Computed values

aluminate sodalite Sr4Al6WO16 [I-43m] / r2SCAN meta-GGA / largest electrons' part of the Pockels coefficient: 0.15 pm/V / refractive index: 1.614
RbTl(SO4)2 [R32] / r2SCAN meta-GGA / largest electrons' part of the Pockels coefficient: 1.25 pm/V
Ba(NH3)2(BH4)2 [Pnc2] / r2SCAN and r2SCAN+rVV10 / largest electrons' part of the Pockels coefficient: 0.12 pm/V
Li6O(PO4)Cl [F-43m] / r2SCAN meta-GGA / largest electrons' part of the Pockels coefficient: 0.22 pm/V / refractive index: 1.61